Computed values

When stibioclaudetite (AsO$_{3}$Sb) is calculated with HSE, the ion-clamped dielectric constant is 4.13, the optical refractive index is 2.03, the optical birefringence is 0.127, the optical reflectivity at photon energies below E$_{g}$ is 0.116 and the α$_{el}$ is 9.67 Å³ per formula unit. We ran HSE on weberite-type Ag$_{2}$F$_{7}$InNi and found that its ion-clamped dielectric constant is 2.48, its optical refractive index is 1.57, its optical birefringence is 0.023, its optical reflectivity at photon energies below E$_{g}$ is 0.050 and its α$_{el}$ is 12.2 Å³ per formula unit. We ran r²SCAN on O$_{9}$S$_{3}$Sr (No. 4) and found that its ion-clamped dielectric constant is 2.49, its optical refractive index is 1.58, its optical birefringence is 0.068, its optical reflectivity at photon energies below E$_{g}$ is 0.050, its α$_{el}$ is 15.2 Å³ per formula unit and its ω$_{LO}$,max is 1334 1/cm. We ran HSE on MnV(PO4)2F2 (P-1) and found that its ion-clamped dielectric constant is 3.98, its optical refractive index is 2.00, its optical birefringence is 0.360, its optical reflectivity at photon energies below E$_{g}$ is 0.111 and its α$_{el}$ is 19.8 Å³ per formula unit. When Bi$_{3}$S$_{6}$Sb (No. 36) is calculated with HSE, the ion-clamped dielectric constant is 11.1, the optical refractive index is 3.34, the optical birefringence is 0.315, the optical reflectivity at photon energies below E$_{g}$ is 0.290 and the α$_{el}$ is 48.3 Å³ per formula unit. We ran HSE on BCoH$_{2}$O$_{6}$P (No. 152) and found that its ion-clamped dielectric constant is 2.71, its optical refractive index is 1.65, its optical birefringence is 0.035, its optical reflectivity at photon energies below E$_{g}$ is 0.059 and its α$_{el}$ is 8.85 Å³ per formula unit. We ran HSE on C$_{4}$Ca$_{3}$O$_{12}$Sr (No. 155) and found that its ion-clamped dielectric constant is 2.50, its optical refractive index is 1.58, its optical birefringence is 0.158, its optical reflectivity at photon energies below E$_{g}$ is 0.051 and its α$_{el}$ is 20.7 Å³ per formula unit. We ran r²SCAN on BrO$_{4}$TbW (No. 2) and found that its ion-clamped dielectric constant is 3.61, its optical refractive index is 1.90, its optical birefringence is 0.099, its optical reflectivity at photon energies below E$_{g}$ is 0.096 and its α$_{el}$ is 14.0 Å³ per formula unit. We ran HSE on Sc2(CN2)3 (R-3c) and found that its ion-clamped dielectric constant is 3.98, its optical refractive index is 1.99, its optical birefringence is 0.651, its optical reflectivity at photon energies below E$_{g}$ is 0.110 and its α$_{el}$ is 17.6 Å³ per formula unit. We ran HSE on Fe3Sb4O6F6 (R3m) and found that its ion-clamped dielectric constant is 3.29, its optical refractive index is 1.81, its optical birefringence is 0.003, its optical reflectivity at photon energies below E$_{g}$ is 0.084 and its α$_{el}$ is 29.5 Å³ per formula unit. We ran r2SCAN and r2SCAN+rVV10 on Mg$_{5}$STe$_{4}$ (No. 119) and found that its ion-clamped dielectric constant is 4.83, its phonon contribution to the static permittivity is 2.42, its optical refractive index is 2.20, its optical birefringence is 0.015, its optical reflectivity at photon energies below E$_{g}$ is 0.140 and its α$_{el}$ is 41.3 Å³ per formula unit. When Br$_{6}$SrTh (No. 51) is calculated with HSE, the ion-clamped dielectric constant is 4.02, the optical refractive index is 2.01, the optical birefringence is 0.124, the optical reflectivity at photon energies below E$_{g}$ is 0.112 and the α$_{el}$ is 28.5 Å³ per formula unit. When AgBaS$_{2}$SeY (No. 63) is calculated with HSE, the ion-clamped dielectric constant is 5.77, the optical refractive index is 2.40, the optical birefringence is 0.132, the optical reflectivity at photon energies below E$_{g}$ is 0.170 and the α$_{el}$ is 22.2 Å³ per formula unit. We ran r²SCAN on Ga$_{4}$La$_{3}$O$_{12}$Y (No. 161) and found that its ion-clamped dielectric constant is 4.54, its lowest Γ-point optical vibrational wavenumber is 57 1/cm, its maximum phonon frequency ω$_{max}$ at Γ (with NAC) is 716 1/cm and its average frequency ω$_{avg}$ of the polar lattice vibrations is 150 1/cm. We ran r2SCAN0 on Y4Al2O9 (P21/c) and found that its ion-clamped dielectric constant is 3.16, its lowest Γ-point optical vibrational wavenumber is 77 1/cm and its maximum phonon frequency ω$_{max}$ at Γ (with NAC) is 944 1/cm. We ran HSE on SrAl2Ge2O8 (P-3) and found that its ion-clamped dielectric constant is 2.55, its optical refractive index is 1.60, its optical birefringence is 0.000, its optical reflectivity at photon energies below E$_{g}$ is 0.053 and its α$_{el}$ is 15.5 Å³ per formula unit. When HKNO$_{2}$P (No. 148) is calculated with r²SCAN, the ion-clamped dielectric constant is 2.46, the phonon contribution to the static permittivity is 3.24, the optical refractive index is 1.57, the optical birefringence is 0.019, the optical reflectivity at photon energies below E$_{g}$ is 0.049 and the α$_{el}$ is 6.11 Å³ per formula unit. When B$_{2}$Eu$_{3}$O$_{6}$ (No. 15) is calculated with r2SCAN and HSE06, the ion-clamped dielectric constant is 3.43, the phonon contribution to the static permittivity is 5.88, the optical refractive index is 1.85, the optical birefringence is 0.122, the optical reflectivity at photon energies below E$_{g}$ is 0.089 and the α$_{el}$ is 15.8 Å³ per formula unit. When Ba2NdRuO6 (Fm-3m) is calculated with HSE, the ion-clamped dielectric constant is 5.02, the optical refractive index is 2.24, the optical birefringence is 0.000, the optical reflectivity at photon energies below E$_{g}$ is 0.147 and the α$_{el}$ is 21.1 Å³ per formula unit. We ran HSE on Ca3MgSi2O8 (P21/c) and found that its ion-clamped dielectric constant is 2.94, its optical refractive index is 1.71, its optical birefringence is 0.022, its optical reflectivity at photon energies below E$_{g}$ is 0.069 and its α$_{el}$ is 15.4 Å³ per formula unit. Measurements on it find a refractive index of 1.712 (merwinite, at 589 nm) and a size of the birefringence of 0.01 (merwinite, at 589 nm). We ran HSE on InMg$_{2}$N$_{4}$Sb (No. 31) and found that its ion-clamped dielectric constant is 5.12, its optical refractive index is 2.26, its optical birefringence is 0.118, its optical reflectivity at photon energies below E$_{g}$ is 0.150 and its α$_{el}$ is 15.4 Å³ per formula unit. When β-ClHfN is calculated with HSE, the ion-clamped dielectric constant is 4.64, the optical refractive index is 2.15, the optical birefringence is 0.299, the optical reflectivity at photon energies below E$_{g}$ is 0.134 and the α$_{el}$ is 6.64 Å³ per formula unit. When sulvanite-type Cu$_{3}$TaTe$_{4}$ is calculated with HSE, the ion-clamped dielectric constant is 7.98, the optical refractive index is 2.82, the optical birefringence is 0.000, the optical reflectivity at photon energies below E$_{g}$ is 0.228 and the α$_{el}$ is 34.3 Å³ per formula unit. We ran r2SCAN and PBEsol+U on Mn2Hf3S8 (C2/m) and found that its ion-clamped dielectric constant is 9.04, its phonon contribution to the static permittivity is 15.3, its optical refractive index is 3.01, its optical birefringence is 0.323, its optical reflectivity at photon energies below E$_{g}$ is 0.251 and its α$_{el}$ is 48.5 Å³ per formula unit.